First-principles data

La2Ni2O5 (space group C2/c, no. 15); r2SCAN+U shifted to the HSE06 gap; n(589 nm) nearly ⊥ ab 2.32; real part of the refractive index for E ∥ b at 589 nm 2.38; refractive index for 589 nm light polarised at an angle of 7° to the a-axis 2.43
Rb2KHg2Cl7 (space group I4/mmm); r2SCAN+rVV10 shifted to the HSE06 gap; refractive index perpendicular to the c axis at 589 nm 1.91; refractive index nc at 589 nm 1.90
CrCmO3 (space group Pnma, no. 62); r2SCAN+U shifted to the HSE06 gap; n (E ∥ a, λ = 589 nm) 2.28; real part of the refractive index for E ∥ b at 589 nm 2.26; refractive index nc at 589 nm 2.28
CuSbS2 (space group P-1); r2SCAN+rVV10 shifted to the HSE06 gap; refractive index at 589 nm in a direction 43° from the b axis 3.17; refractive index for 589 nm light polarised at an angle of 47° to the a-axis 3.77; n(589 nm) at 31° from c 5.15
CsRbSiTeSe2 (space group C2/m, no. 12); r2SCAN+rVV10 shifted to the HSE06 gap; real part of the refractive index for E ∥ b at 589 nm 2.05; RI (589 nm, ⊥ bc plane) 2.20; refractive index nc at 589 nm 2.31
C10H32CuN2O14P4 (space group P-1, no. 2); r2SCAN+rVV10 shifted to the HSE06 gap; refractive index for 589 nm light polarised at an angle of 56° to the a-axis 1.55; refractive index for 589 nm light polarised at an angle of 36° to the a-axis 1.55; n(589 nm) at 33° from c 1.58
C16H14BaO8 (space group C2/c, no. 15); r2SCAN+rVV10 shifted to the HSE06 gap; n(589 nm) at 48° from c 1.54; real part of the refractive index for E ∥ b at 589 nm 1.83; refractive index for 589 nm light polarised at an angle of 37° to the a-axis 1.92
KAmAsS4 (space group P2_1/m, no. 11); r2SCAN+rVV10 shifted to the HSE06 gap; real part of the refractive index for E ∥ b at 589 nm 1.59; refractive index for 589 nm light polarised at an angle of 8° to the a-axis 1.98; n(589 nm) nearly ⊥ ab 2.15
orthorhombic AgTaO3 (space group Cmcm, no. 63); r2SCAN shifted to the HSE06 gap; n (E ∥ a, λ = 589 nm) 2.38; real part of the refractive index for E ∥ b at 589 nm 2.39; refractive index nc at 589 nm 2.38
Sr2IBr3 (space group R-3m); r2SCAN+rVV10 shifted to the HSE06 gap; refractive index perpendicular to the c axis at 589 nm 1.82; refractive index nc at 589 nm 1.80
K4Mg2SnGe (space group Amm2); r2SCAN shifted to the HSE06 gap; n (E ∥ a, λ = 589 nm) 3.72; real part of the refractive index for E ∥ b at 589 nm 2.49; refractive index nc at 589 nm 4.01
C16H13ClINO (space group P-1, no. 2); r2SCAN+rVV10 shifted to the HSE06 gap; refractive index for 589 nm light polarised at an angle of 40° to the a-axis 1.77; n(589 nm) at 19° from c 2.00; refractive index at 589 nm in a direction 16° from the b axis 2.03
CaZnP14 (space group Pnma, no. 62); r2SCAN shifted to the HSE06 gap; n (E ∥ a, λ = 589 nm) 3.42; real part of the refractive index for E ∥ b at 589 nm 3.58; refractive index nc at 589 nm 3.66
Nd6Si4S17 (space group P-1, no. 2); r2SCAN shifted to the HSE06 gap; refractive index for 589 nm light polarised at an angle of 37° to the a-axis 2.47; refractive index at 589 nm in a direction 43° from the b axis 2.51; n(589 nm) at 30° from c 2.54
K2InPuCl8 (space group P2/m, no. 10); r2SCAN+rVV10 shifted to the HSE06 gap; refractive index for 589 nm light polarised at an angle of 34° to the a-axis 1.61; real part of the refractive index for E ∥ b at 589 nm 1.67; n(589 nm) at 36° from c 1.68
K2Ag2HfTe4 (space group C222, no. 21); r2SCAN+rVV10 shifted to the HSE06 gap; n (E ∥ a, λ = 589 nm) 2.83; real part of the refractive index for E ∥ b at 589 nm 2.90; refractive index nc at 589 nm 2.77
K4Nb2O7 (space group C2/m, no. 12); r2SCAN shifted to the HSE06 gap; n(589 nm) at 39° from c 1.67; real part of the refractive index for E ∥ b at 589 nm 1.75; refractive index for 589 nm light polarised at an angle of 30° to the a-axis 1.76
Ca(SH)I (space group P6_3mc, no. 186); r2SCAN+rVV10 shifted to the HSE06 gap; refractive index perpendicular to the c axis at 589 nm 1.95; refractive index nc at 589 nm 1.94
Pb3Fe2(PO4)4 (space group P21/c); r2SCAN+U shifted to the HSE06 gap; n(589 nm) at 15° from c 1.92; real part of the refractive index for E ∥ b at 589 nm 1.94; refractive index for 589 nm light polarised at an angle of 42° to the a-axis 1.94
rhombohedral SnTe; r2SCAN+rVV10 shifted to the HSE06 gap; refractive index perpendicular to the c axis at 589 nm 3.60; refractive index nc at 589 nm 3.87; vs measured: SnTe (Fm-3m): refractive index 6.5; SnTe (rock salt, Fm-3m): refractive index 6.5 (300 K)
Rb3PuO4 (space group P2/c); r2SCAN shifted to the HSE06 gap; refractive index for 589 nm light polarised at an angle of 16° to the a-axis 1.80; refractive index at 589 nm in a direction 25° from the b axis 1.91; n(589 nm) at 38° from c 1.96
Zn2SiTe4 (space group I-42m, no. 121); r2SCAN+rVV10 shifted to the HSE06 gap; refractive index perpendicular to the c axis at 589 nm 3.21; refractive index nc at 589 nm 3.23
K4Mn2O7 (space group C2/m, no. 12); r2SCAN+U shifted to the HSE06 gap; n(589 nm) at 38° from c 1.77; real part of the refractive index for E ∥ b at 589 nm 1.90; refractive index for 589 nm light polarised at an angle of 25° to the a-axis 1.94
SrCe2PN5 (space group I4/mcm); r2SCAN shifted to the HSE06 gap; refractive index perpendicular to the c axis at 589 nm 4.04; refractive index nc at 589 nm 3.50